Simulation summary

When tetragonal molybdenum oxide tetrafluoride in I4 is calculated with r2SCAN+D4, the net moment is 0.00 μB/formula unit.